First-principles data

## inverse perovskite Ba3PbO (Pm-3m)
HSE06 with spin-orbit coupling results
inversion energy by HSE06 (negative if inverted): -0.82 eV
band gap by HSE06 with spin-orbit coupling: 0.00 eV